First-principles data

crystal & symmetry & method & Fermi-level DOS projected onto Co 3d orbitals (per eV per Co atom) & Fermi-level DOS projected onto Rh 4d orbitals (per eV per Rh atom) & Fermi-level DOS projected onto Al 3p orbitals (per eV per Al atom) \\
\hline
CoRh$_5$Al$_6$ & Immm & DFT (r2SCAN) & 0.40 & 0.33 & 0.14 \\